Q: What does r2SCAN+rVV10 give for C22H26O6S (space group Amm2, No. 38)?
A: The H–O nearest-neighbor distance is 0.97 Å, the C–H nearest-neighbor distance is 1.08 Å, the minimum C–C interatomic distance is 1.21 Å, the C–O nearest-neighbor distance is 1.44 Å and the O–S nearest-neighbor distance is 1.45 Å.

Task: estimate the r2SCAN+rVV10 result for Co3IrTe8 (space group C2/m, No. 12).
Answer: Co–Te nearest-neighbor distance 2.54 Å and Ir–Te nearest-neighbor distance 2.63 Å

Q: What does r2SCAN+rVV10 give for Cs3Rb3MgCl8 (space group R-3m, No. 166)?
A: The Mg–Cl nearest-neighbor distance is 2.57 Å, the Rb–Cl nearest-neighbor distance is 3.21 Å and the Cs–Cl nearest-neighbor distance is 3.38 Å.

Task: estimate the DFT (r2SCAN) result for CaAlH5 (space group P21/c, No. 14).
Answer: Al–H nearest-neighbor distance 1.68 Å and Ca–H nearest-neighbor distance 2.28 Å

Q: What does r2SCAN+rVV10 give for LaSnBi2 (space group P4/mmm, No. 123)?
A: The La–Bi nearest-neighbor distance is 3.45 Å and the Sn–Bi nearest-neighbor distance is 3.45 Å.

Q: What does r2SCAN+rVV10 give for K2Y2TiS6 (space group C2/m, No. 12)?
A: The Ti–S nearest-neighbor distance is 2.47 Å, the Y–S nearest-neighbor distance is 2.72 Å and the K–S nearest-neighbor distance is 3.13 Å.

Q: What does DFT (r2SCAN) give for CaIr6Si4 (space group P-6m2, No. 187)?
A: The Ir–Si nearest-neighbor distance is 2.40 Å and the Ca–Si nearest-neighbor distance is 3.04 Å.

Q: What does DFT (r2SCAN) give for InPO4 (space group Pnma, No. 62)?
A: The P–O nearest-neighbor distance is 1.52 Å and the In–O nearest-neighbor distance is 2.06 Å.